Simulation summary

[r2SCAN] LaCuOS (P4/nmm, tetragonal): electrons per atom (filled shells, La 5d) = 1.3, band centre from the valence band top (filled shells, La 5d) = -3.89 eV, electrons per atom (filled shells, La 4f) = 0.2, band centre from the valence band top (filled shells, La 4f) = -2.91 eV, electrons per atom (filled shells, Cu 3d) = 9.8, band centre from the valence band top (filled shells, Cu 3d) = -2.06 eV
[r2SCAN] PdIn₄Ga (I4₁/amd, tetragonal): electrons per atom (filled shells, Ga 4s) = 1.1, band centre from the Fermi level (filled shells, Ga 4s) = -6.51 eV, electrons per atom (filled shells, Ga 4p) = 2.3, band centre from the Fermi level (filled shells, Ga 4p) = -3.55 eV
[r2SCAN] Mn₂Fe₅SiB₂ (P4/mbm, tetragonal): electrons per atom (filled shells, B 2p) = 2.8, band centre from the Fermi level (filled shells, B 2p) = -4.71 eV
[r2SCAN] K2WO2F4 (C2/m): electrons per atom (filled shells, K 3p) = 6.0, band centre from the valence band top (filled shells, K 3p) = -11.23 eV, electrons per atom (filled shells, W 5d) = 3.0, band centre from the valence band top (filled shells, W 5d) = -4.48 eV, electrons per atom (filled shells, O 2p) = 4.9, band centre from the valence band top (filled shells, O 2p) = -1.04 eV
[r2SCAN] CsPm(SeO₄)₂ (P3̄, trigonal): electrons per atom (filled shells, O 2p) = 4.9, band centre from the valence band top (filled shells, O 2p) = -1.79 eV
[r²SCAN+rVV10] C₁₆H₁₁BrO₂ (P1̄, triclinic): electrons per atom (filled shells, Br 4p) = 5.0, band centre from the valence band top (filled shells, Br 4p) = -2.73 eV
[r2SCAN] Ba₂SrMoO₆ (Fm3̄m, cubic): electrons per atom (filled shells, Ba 5p) = 5.9, band centre from the valence band top (filled shells, Ba 5p) = -11.27 eV, electrons per atom (filled shells, Mo 4d) = 3.3, band centre from the valence band top (filled shells, Mo 4d) = -3.86 eV, electrons per atom (filled shells, O 2p) = 5.1, band centre from the valence band top (filled shells, O 2p) = -1.67 eV
[r2SCAN] CaAg (Cmcm, orthorhombic): electrons per atom (filled shells, Ag 4d) = 9.9, band centre from the Fermi level (filled shells, Ag 4d) = -5.13 eV